Task: estimate the r2SCAN+rVV10 result for a self-localized electron in MgZnSe2 [Pmn2_1] (remark: no self-trapped carrier was found).
Answer: self-trapping energy EST 0.00 eV

Task: estimate the r²SCAN result for a self-localized electron in kyawthuite (BiSbO4) [C2/c] (remark: no self-trapped carrier was found).
Answer: self-trapping energy EST 0.00 eV

Task: estimate the r²SCAN result for a self-trapped hole (STH) in Zn4P6N12S [I-43m].
Answer: self-trapping energy EST 0.22 eV, Et − Ev 0.62 eV and strain energy of the distorted lattice 0.40 eV

Q: What does r2SCAN+rVV10 give for a self-localized electron in C9H6CrO3 [P2_1/m]?
A: The self-trapping energy EST is 0.48 eV, the level depth from the CBM (E_CBM − E) is 1.79 eV and the strain energy of the distorted lattice is 1.31 eV.

Task: estimate the r²SCAN result for a self-trapped electron in Cu2HgSiTe2S2 [C2] (remark: no self-trapped carrier was found).
Answer: self-trapping energy EST 0.00 eV

Task: estimate the r²SCAN result for a self-trapped hole (STH) in brownmillerite Sr2ScGaO5.
Answer: self-trapping energy EST 0.45 eV, Et − Ev 1.59 eV and strain energy of the distorted lattice 1.14 eV

Q: What does r²SCAN give for a self-localized electron in Rb2Bi2(SeO3)3F2 [Cm]?
A: The self-trapping energy EST is 1.20 eV, the level depth from the CBM (E_CBM − E) is 3.51 eV and the strain energy of the distorted lattice is 2.31 eV.

Task: estimate the r²SCAN result for a self-localized electron in YWB4 [Pbam] (remark: no self-trapped carrier was found).
Answer: self-trapping energy EST 0.00 eV